According to DFT-r2SCAN, Zr$_4$Al$_3$ (P6/mmm) has a shortest Zr–Zr bond length of 2.58 Å, a shortest Al–Al bond length of 2.72 Å and a d$_{NN}$(Zr–Al) of 3.06 Å.
According to DFT-r2SCAN, Mo2C on AlSb(001) has an interface energy E$_{int}$ of 1.39 J/m².